We ran r2SCAN meta-GGA on ScP [P-6m2] and found that its total spin moment is 0.00 μB per formula unit.

When MnRhNiSi [F-43m] is calculated with GGA-PBEsol (remark: another spin order may be lower), the total spin moment is 4.07 μB per formula unit.

We ran r2SCAN meta-GGA on calcium zirconium oxide (CaZr2O4) [Cmcm, orthorhombic] and found that its total spin moment is 0.00 μB per formula unit.

We ran r2SCAN meta-GGA on intermetallic NaGa2 [P4/nmm, tetragonal] and found that its total spin moment is 0.00 μB per formula unit.

When Ca2CrO4 [Pnma] is calculated with r2SCAN+U (remark: the magnetic order is undecided), the total spin moment is 0.00 μB per formula unit.

When magnesium zinc chloride (MgZnCl4) [I-4, tetragonal] is calculated with rev-vdW-DF2, the total spin moment is 0.00 μB per formula unit.

When Zr4SiCN4 [P6_3mc, hexagonal] is calculated with r2SCAN meta-GGA, the total spin moment is 0.00 μB per formula unit.

When intermetallic HfAu2 [I4/mmm, tetragonal] is calculated with GGA-PBE, the total spin moment is 0.00 μB per formula unit.

We ran r2SCAN+rVV10 on Cu3As2O8 [P-1, triclinic] (remark: not the ground state) and found that its total spin moment is 3.00 μB per formula unit.

We ran r2SCAN+rVV10 on CdZn3Sn4N8 [C2] and found that its total spin moment is 0.00 μB per formula unit.

We ran GGA-PBE on scandium nickel carbide (Sc2Ni17C3) [R-3m, rhombohedral] and found that its total spin moment is 0.00 μB per formula unit.

When vanadium monoselenide [Cmcm, orthorhombic] is calculated with WC, the total spin moment is 0.00 μB per formula unit.

We ran r2SCAN+rVV10 on LiIn(IO3)4 [P-1, triclinic] and found that its total spin moment is 0.00 μB per formula unit.

When SrAcCu2Sb2 [P-3m1] is calculated with r2SCAN meta-GGA, the total spin moment is 0.00 μB per formula unit.

We ran SCAN on manganese phosphorus trisulfide [C2/m, monoclinic] (remark: not the ground state) and found that its total spin moment is 5.0 μB per formula unit.

We ran GGA-PBEsol on Co2PtSiO4 [Fmm2, orthorhombic] (remark: doubtful: it relaxed to a cell whose proportions differ from the given one's by over 8%; another spin order may be lower) and found that its total spin moment is 5.92 μB per formula unit.

When Na2TlBO3 [P2_1/m, monoclinic] is calculated with r2SCAN meta-GGA, the total spin moment is 0.00 μB per formula unit.

When barium promethium niobium oxide (Ba2PmNbO6) [I4/m, tetragonal] is calculated with r2SCAN meta-GGA (remark: 4f moments left out), the total spin moment is 0.00 μB per formula unit.

When Ti3Mn3GeSi2 [P-62m] is calculated with r2SCAN meta-GGA, the total spin moment is 7.60 μB per formula unit.

We ran r2SCAN meta-GGA on BaCaSn2Te2O12 [P-3] and found that its total spin moment is 0.00 μB per formula unit.

When SnSb2Se3S [Pmc2_1, orthorhombic] is calculated with r2SCAN+rVV10, the total spin moment is 0.00 μB per formula unit.

When CeRh2Hg [Fm-3m] is calculated with GGA-PBE, the total spin moment is 0.00 μB per formula unit.

We ran HSE06 hybrid DFT on YCuMnTe3 [Cmcm] (remark: other calculations of this phase find no net moment) and found that its total spin moment is 5.00 μB per formula unit.

When bismuth manganite [R3, rhombohedral] is calculated with r2SCAN+U, the total spin moment is 4.0 μB per formula unit.

When VPtS2Se2 [P-3m1, trigonal] is calculated with rev-vdW-DF2 (remark: another spin order may be lower), the total spin moment is 1.23 μB per formula unit.

When lanthanum nickel aluminum oxide (La3NiAlO7) [P6_3, hexagonal] is calculated with r2SCAN+U (remark: the magnetic order is undecided), the total spin moment is 2.00 μB per formula unit.

When Y5C2Te3 [P-6m2, hexagonal] is calculated with r2SCAN+rVV10 (remark: the magnetic order is undecided), the total spin moment is 0.84 μB per formula unit.

We ran r2SCAN meta-GGA on YMg2Ni9 [R-3m] and found that its total spin moment is 3.20 μB per formula unit.

We ran HSE06 hybrid DFT on calcium molybdenum fluoride (CaMoF6) [Fm-3m, cubic] and found that its total spin moment is 0.00 μB per formula unit.

We ran GGA-PBE on intermetallic V6Pt7Ga16 [Fm-3m, cubic] (remark: another spin order may be lower) and found that its total spin moment is 6.61 μB per formula unit.

We ran r2SCAN+U on Na2Ni3RuO8 [C2/m] (remark: the magnetic order is undecided) and found that its total spin moment is 5.24 μB per formula unit.

We ran r2SCAN meta-GGA on LiSr3SbO6 [R-3c, rhombohedral] and found that its total spin moment is 0.00 μB per formula unit.